Computed values

hexagonal ScBi (scandium bismuthide) (space group #194) by r²SCAN+rVV10 -> unit cell volume 109.1 Å³, number of atoms in the cell 4